Computed values

With the Bethe-Salpeter equation for an X-ray absorption spectrum (on r2SCAN's bands), we obtain for TiW2O8 [C2/c, monoclinic] (remark: at one of O's 4 sites) a cross-section at the first peak of the O K edge by the Bethe-Salpeter equation of 2.29 Mb.